{"formula": "LiIrPt2", "sg": "Cmmm", "xc": "r2SCAN", "absorptive part of the interband relative permittivity at 0.5 eV": 104, "absorptive part of the interband relative permittivity at 0.75 eV": 70, "absorptive part of the interband relative permittivity at 1 eV": 54, "absorptive part of the interband relative permittivity at 1.25 eV": 46, "absorptive part of the interband relative permittivity at 1.5 eV": 34, "absorptive part of the interband relative permittivity at 2 eV": 21}
{"formula": "grattarolaite (Fe3O3(PO4))", "sg": "R3m", "case": "at 300 K", "xc": "r2SCAN+U", "percentage ratio of third-order to harmonic forces under classical thermal sampling": 15, "4ph percentage of the scattering rate of heat-carrying modes": 28, "tunnelling contribution as a percentage of thermal conductivity": 9}
{"formula": "rhombohedral Al2O3 (01-12) grown on tetragonal Ba2HfS4 (001)", "xc": "r2SCAN+rVV10", "work of separation per unit area [J m⁻²]": 1.09, "shortest interatomic distance across the interface [angstrom]": 2.50, "interface dipole potential [eV]": 1.16}
{"formula": "Sc2S3", "sg": "Fddd", "xc": "r2SCAN", "shear modulus of elasticity [GPa]": 41.8, "modulus of elasticity [GPa]": 102, "lateral contraction ratio ν": 0.22, "calculated density [g/cm^3]": 2.89, "bulk modulus −V(∂P/∂V) [GPa]": 61.5, "universal anisotropy index (5G_V/GR + KV/KR − 6)": 0.11, "expt.": "density 2.96 g/cm³ (orthorhombic, powder, x-ray diffraction)"}
{"formula": "Sc3Ni6Si2", "sg": "Im-3m", "xc": "r2SCAN", "enthalpy of formation [eV per atom]": -0.70}
{"formula": "RuPd2Al3", "sg": "P4/mmm", "xc": "PBEsol", "computed bandgap [eV]": 0.00}
{"formula": "NbGaGe", "sg": "Cmcm", "xc": "r2SCAN", "enthalpy of formation [eV per atom]": -0.35}
{"formula": "Ag2CdMnBr6", "sg": "R3", "xc": "r2SCAN+U+rVV10", "density-of-states mass of conduction electrons [mₑ]": 0.25, "Nc at 300 K [per cm³]": 3.2e+18, "ΔE to next CB (same spin) [eV]": 1.01, "effective hole mass [mₑ]": 2.7, "density of states effective mass of holes [mₑ]": 5.1, "hole effective density of states (Nv) at 300 K [per cm³]": 2.9e+20}
{"formula": "BiGa2Te4", "sg": "I4/m", "xc": "r2SCAN+rVV10", "magnitude of e²qQ/h at the Ga site [MHz]": 3.15, "highest Ga NQR frequency [MHz]": 1.58, "electric field gradient Vzz at Te [×10²¹ V/m²]": -19.7, "electric field gradient asymmetry η at the tellurium nucleus": 0.64}
{"formula": "WAl", "sg": "P4/nmm", "xc": "r2SCAN", "shear modulus of elasticity [GPa]": 90, "modulus of elasticity [GPa]": 232}
{"formula": "magnesium hafnate (MgHfO3)", "sg": "R3c", "case": "300 K", "xc": "r2SCAN", "phonon frequency below which 50% of the heat is carried for a grain size of 100 nm [cm^-1]": 87, "phonon frequency below which 90% of the heat is carried for a grain size of 100 nm [cm^-1]": 161}
{"formula": "ε-tungsten hemicarbide", "case": "300 K", "xc": "r2SCAN", "remark": "metallic, and in good metals electrons carry most of the heat; the lattice part leaves out scattering by electrons, so may be too high", "electronic part of the thermal conductivity at 300 K derived from the electrical resistivity via the W–F law [W/(m·K)]": 16, "κ_lat [W/(m·K)]": 13, "phonon thermal conductivity of the isotopically pure crystal [W/(m·K)]": 14, "κ_lat (grain size 100 nm) [W/(m·K)]": 8.4, "phononic thermal diffusivity [mm²/s]": 5.0, "heat capacity at constant volume (Cv) [MJ/(m³ K)]": 2.63, "Cv-weighted anharmonic phonon linewidth as % of frequency": 0.30, "expt.": "W2C (phase not stated): thermal conductivity 29.33 W/(m K) (298 K)"}
{"formula": "Na2SeO4", "sg": "Fddd", "case": "at 300 K", "xc": "r2SCAN", "κ_lat [W/(m·K)]": 1.8, "phonon thermal conductivity of the isotopically pure crystal [W/(m·K)]": 1.8, "phononic thermal diffusivity [mm²/s]": 0.75, "heat capacity at constant volume (Cv) [MJ/(m³ K)]": 2.33}
{"formula": "BaTb2O4", "sg": "Pnma", "xc": "r2SCAN", "enthalpy of formation [eV per atom]": -3.58}
{"formula": "BaW4B4", "sg": "I-42m", "xc": "r2SCAN", "calculated density [g/cm^3]": 9.69, "decomposition energy (negative if stable) [meV/atom]": 258, "energy of cohesion [eV per atom]": 6.60, "density of states at the Fermi level [per eV per atom]": 0.22}
{"formula": "Li2O2", "sg": "Immm", "xc": "r2SCAN shifted to the HSE06 gap", "threshold energy for direct absorption of 1 per micrometer [eV]": 4.64, "computed E_onset − Eg [eV]": 0.55, "threshold energy for direct absorption of 10 per micrometer [eV]": 9.31, "direct optical absorption coefficient α at λ = 589 nm [per μm]": 0.00, "ideal solar cell efficiency for a 0.5 μm thick absorber with direct absorption only [%]": 0.0}
{"formula": "NpAlGa", "sg": "P6/mmm", "xc": "HISS", "D(E) averaged from about 0.4 eV below to about 0.4 eV above EF [states/eV per atom]": 0.499, "DOS spin polarization near EF [%]": 18.67, "largest atomic spin magnetic moment [μ_B]": 3.780}
{"formula": "Zr2Zn16Al", "sg": "R3m", "xc": "r2SCAN", "absorption cross section per unit volume of a small sphere in water from 400 to 700 nm [μm²/μm³]": 8.3, "absorption cross section per unit volume of a small sphere in water from 700 to 1350 nm [μm²/μm³]": 4.1}
{"formula": "ZrSn2S6", "sg": "P-31m", "xc": "PET-OMAD-S+D3(BJ) (machine-learned potential)", "remark": "without LO-TO splitting", "highest phonon wavenumber at q = 0 (without LO–TO splitting) [cm^-1]": 337}
{"formula": "orthorhombic Ni2Ge (101) grown on rhombohedral SrSn2As2 (0001)", "xc": "r2SCAN+rVV10", "work of separation per unit area [J m⁻²]": 1.25, "shortest interatomic distance across the interface [angstrom]": 2.48, "contact potential difference Φ(Ni2Ge) − Φ(SrSn2As2) [eV]": 1.17}
{"formula": "MgZn4Se3Te2", "sg": "Cm", "case": "(001)-plane biaxial strain: +1%", "xc": "r2SCAN", "static εr": 9.6}
{"formula": "Ta2Ru5ZnB2", "sg": "P4/mbm", "xc": "r2SCAN", "Ta 5d electron count per atom (filled states)": 3.7, "occupied Ta 5d band center relative to the Fermi level [eV]": -2.99, "Ru 4d electron count per atom (filled states)": 7.3, "occupied Ru 4d band center relative to the Fermi level [eV]": -2.87, "Zn 3d electron count per atom (filled states)": 9.9, "occupied Zn 3d band center relative to the Fermi level [eV]": -7.01}
{"formula": "Co3Ru", "sg": "P63/mmc", "xc": "r2SCAN", "Co local moment [μ_B]": 1.94, "Ru local moment [μ_B]": 1.07}
{"formula": "Li3Ta2NbO9", "sg": "Cmmm", "xc": "HSE06", "atomic volume [A^3/atom]": 12.1}